r2SCAN meta-GGA predicts that orthorhombic FeMoC (Pna21, No. 33) has a maximum local moment m_max of 2.43 Bohr magnetons, a volume magnetization μ_0M of 0.00 T, an absolute value of the spin polarization at E_F of 0.00 % and a lowest energy among non-FM spin configurations, referenced to FM of -11.2 meV per magnetic atom. r2SCAN meta-GGA gives rhombohedral Ti4ZrN2 (R-3m, No. 166) (remark: the magnetic order is undecided) a maximum local moment m_max of 0.24 Bohr magnetons, a volume magnetization μ_0M of 0.00 T, an absolute value of the spin polarization at E_F of 0.00 % and a lowest energy among non-FM spin configurations, referenced to FM of 0.0 meV per magnetic atom.